When monoclinic Sr₂CaPbS₄ (P2/m, monoclinic) is calculated with mBEEF, the cell volume V is 214.1 Å³ and the number of atoms in the cell is 8.
When orthorhombic ZnCd₇SeTe₇ (Pmm2, orthorhombic) is calculated with Stillinger-Weber (force field), the volume of the unit cell is 518.0 Å³ and the number of formula units Z is 1.